{"compound": "tetragonal Al₄Au₃SiSr₂", "space_group": "P-4m2", "method": "r2SCAN", "Im ε_inter at ħω = 3 eV": 10, "Im ε_inter at ħω = 5 eV": 4.9}
{"compound": "WNi6Cu", "space_group": "P4/mmm", "method": "r2SCAN", "Im ε_inter at ħω = 0.5 eV": 50, "Im ε_inter at ħω = 0.75 eV": 74, "Im ε_inter at ħω = 1 eV": 69, "Im ε_inter at ħω = 1.25 eV": 61, "Im ε_inter at ħω = 1.5 eV": 60, "Im ε_inter at ħω = 2 eV": 34}
{"compound": "orthorhombic GeRh₂Sn", "space_group": "Pmmn", "method": "r2SCAN", "Im ε_inter at ħω = 3 eV": 10, "Im ε_inter at ħω = 5 eV": 12}
{"compound": "monoclinic In₃Rh₂Sc₂", "space_group": "C2/m", "method": "r2SCAN", "Im ε_inter at ħω = 3 eV": 16, "Im ε_inter at ħω = 5 eV": 8.4}
{"compound": "monoclinic BaLa₅P₆", "space_group": "C2/m", "method": "r2SCAN+rVV10", "Im ε_inter at ħω = 3 eV": 5.2, "Im ε_inter at ħω = 5 eV": 6.8}
{"compound": "tetragonal Al₂BaZn₂", "space_group": "I4/mmm", "method": "r2SCAN", "Im ε_inter at ħω = 0.5 eV": 45, "Im ε_inter at ħω = 0.75 eV": 24, "Im ε_inter at ħω = 1 eV": 18, "Im ε_inter at ħω = 1.25 eV": 18, "Im ε_inter at ħω = 1.5 eV": 16, "Im ε_inter at ħω = 2 eV": 18}
{"compound": "Fe7Al2", "space_group": "P-3m1", "method": "r2SCAN", "Im ε_inter at ħω = 0.5 eV": 46, "Im ε_inter at ħω = 0.75 eV": 37, "Im ε_inter at ħω = 1 eV": 30, "Im ε_inter at ħω = 1.25 eV": 24, "Im ε_inter at ħω = 1.5 eV": 19, "Im ε_inter at ħω = 2 eV": 18}
{"compound": "hexagonal AgCaIn", "space_group": "P-62m", "method": "r2SCAN", "Im ε_inter at ħω = 3 eV": 7.9, "Im ε_inter at ħω = 5 eV": 3.2}
{"compound": "UAl3", "space_group": "Pm-3m", "method": "r2SCAN", "Im ε_inter at ħω = 0.5 eV": 20, "Im ε_inter at ħω = 0.75 eV": 31, "Im ε_inter at ħω = 1 eV": 41, "Im ε_inter at ħω = 1.25 eV": 29, "Im ε_inter at ħω = 1.5 eV": 24, "Im ε_inter at ħω = 2 eV": 18}
{"compound": "V6AuSb", "space_group": "Pm-3", "method": "r2SCAN", "Im ε_inter at ħω = 0.5 eV": 59, "Im ε_inter at ħω = 0.75 eV": 49, "Im ε_inter at ħω = 1 eV": 37, "Im ε_inter at ħω = 1.25 eV": 40, "Im ε_inter at ħω = 1.5 eV": 39, "Im ε_inter at ħω = 2 eV": 30}
{"compound": "tetragonal Ca₂MgSn₄Zn₃", "space_group": "P-4m2", "method": "r2SCAN", "Im ε_inter at ħω = 3 eV": 22, "Im ε_inter at ħω = 5 eV": 5.2}
{"compound": "monoclinic CuRhSr₃", "space_group": "P2₁/m", "method": "r2SCAN", "Im ε_inter at ħω = 3 eV": 7.2, "Im ε_inter at ħω = 5 eV": 2.5}
{"compound": "trigonal Bi₂In₂Se₅", "space_group": "P-3m1", "method": "r2SCAN+rVV10", "Im ε_inter at ħω = 3 eV": 20, "Im ε_inter at ħω = 5 eV": 6.4}
{"compound": "LaPtSi", "space_group": "P213", "method": "r2SCAN", "Im ε_inter at ħω = 3 eV": 9.9, "Im ε_inter at ħω = 5 eV": 7.1}
{"compound": "SrMgIn2Ga", "space_group": "I-4m2", "method": "r2SCAN", "Im ε_inter at ħω = 3 eV": 17, "Im ε_inter at ħω = 5 eV": 4.0}
{"compound": "tetragonal C₂CaCoRu", "space_group": "I-4m2", "method": "r2SCAN", "Im ε_inter at ħω = 3 eV": 13, "Im ε_inter at ħω = 5 eV": 10}
{"compound": "Heusler Fe₂GaTi", "method": "r2SCAN", "Im ε_inter at ħω = 0.5 eV": 34, "Im ε_inter at ħω = 0.75 eV": 36, "Im ε_inter at ħω = 1 eV": 24, "Im ε_inter at ħω = 1.25 eV": 24, "Im ε_inter at ħω = 1.5 eV": 28, "Im ε_inter at ħω = 2 eV": 24}
{"compound": "orthorhombic AlPdRh₂Zn₂Zr₃", "space_group": "Amm2", "method": "r2SCAN", "Im ε_inter at ħω = 0.5 eV": 106, "Im ε_inter at ħω = 0.75 eV": 43, "Im ε_inter at ħω = 1 eV": 35, "Im ε_inter at ħω = 1.25 eV": 22, "Im ε_inter at ħω = 1.5 eV": 23, "Im ε_inter at ħω = 2 eV": 25}
{"compound": "rhombohedral Ca₄IrO₆", "space_group": "R-3c", "method": "r2SCAN", "Im ε_inter at ħω = 3 eV": 0.82, "Im ε_inter at ħω = 5 eV": 0.96}
{"compound": "tetragonal BIrNi₂Zn", "space_group": "P4/mmm", "method": "r2SCAN", "Im ε_inter at ħω = 3 eV": 9.7, "Im ε_inter at ħω = 5 eV": 8.5}
{"compound": "monoclinic La₄N₂Sb₂Se", "space_group": "C2/m", "method": "r2SCAN+rVV10", "Im ε_inter at ħω = 0.5 eV": 1.6, "Im ε_inter at ħω = 0.75 eV": 1.3, "Im ε_inter at ħω = 1 eV": 2.0, "Im ε_inter at ħω = 1.25 eV": 2.0, "Im ε_inter at ħω = 1.5 eV": 2.8, "Im ε_inter at ħω = 2 eV": 3.2}
{"compound": "BaPdGeSi2", "space_group": "I4mm", "method": "r2SCAN", "Im ε_inter at ħω = 3 eV": 16, "Im ε_inter at ħω = 5 eV": 7.6}
{"compound": "tetragonal Br₄CrFr₂", "space_group": "I4/mmm", "method": "r2SCAN+U+rVV10", "Im ε_inter at ħω = 3 eV": 0.14, "Im ε_inter at ħω = 5 eV": 0.87}
{"compound": "ZnIn14Ga", "space_group": "Cmmm", "method": "r2SCAN", "Im ε_inter at ħω = 3 eV": 4.1, "Im ε_inter at ħω = 5 eV": 0.86}